Computed values

crystal, symmetry, functional, result
TaNbCo3Cu, R3m, SG4, cell volume (hexagonal axes) 224.7 Å³; number of atoms in the cell 18
YAgS2, R-3m, r2SCAN+rVV10, "unit cell volume (hexagonal axes, 12 atoms) 317.8 Å³"
AlGaP2, P-4m2, PBE, cell volume 84.45 Å³; number of formula units Z 1; volume per atom 21.11 Å³
alpha'-Sr2SiO4, Pnma, r²SCAN, volume of the conventional unit cell 389.2 Å³; number of formula units Z 4; volume per atom 13.90 Å³
Ce3ZrO8, P4/mmm, PBE+U, cell volume 158.0 Å³; number of atoms in the cell 12
BeGaB, F-43m, r²SCAN, cell volume V (12 atoms) 123.2 Å³
HfNbB4, Pmmm, PBEsol, cell volume V (Z = 1) 56.36 Å³
TiNbPtAl5, Pmm2, r²SCAN, unit cell volume 125.0 Å³; number of formula units Z 1; volume per atom 15.62 Å³
Sc3As2S, P-3m1, HSE06, unit cell volume 116.7 Å³; number of formula units Z 1
NbTaTi2O8, C222, PBEsol, volume of the unit cell 291.6 Å³; number of formula units Z 2
ZrHfO4, Pmmn, LDA, cell volume 127.6 Å³; number of formula units Z 2; volume per atom 10.63 Å³
AgMgAsS4, I-4, r²SCAN, unit cell volume 316.7 Å³; number of formula units Z 2
AgInO(AsO4), P-1, HSE06+D3, volume of the conventional unit cell 401.6 Å³; number of atoms in the cell 32
W6Mo, Fmmm, PBEsol, volume of the unit cell (Z = 4) 438.8 Å³
Ti2In, I4/mmm, LDA, unit cell volume (6 atoms) 104.9 Å³
2H-stannic sulfide, -, rev-vdW-DF2, cell volume V 68.96 Å³; number of atoms in the cell 3; volume per atom 22.99 Å³